{"formula": "AlGaO3", "sg": "R32, #155", "xc": "PET-OMAD-S+D3(BJ) (machine-learned potential)", "conventional cell volume (hexagonal axes) [Å³]": 270.2, "number of formula units Z": 6, "volume per atom [Å³]": 9.008}
{"formula": "xenotime O4PY", "sg": "I41/amd, #141", "xc": "revTPSS", "conventional cell volume [Å³]": 289.9, "number of atoms in the cell": 24}
{"formula": "AlCo8TiW2", "sg": "P3m1, #156", "xc": "EAM (force field)", "conventional cell volume [Å³]": 155.8, "number of atoms in the cell": 12}
{"formula": "Mo2NbSi8W", "sg": "P4/mmm, #123", "xc": "rev-vdW-DF2", "conventional cell volume [Å³]": 166.3, "number of formula units Z": 1}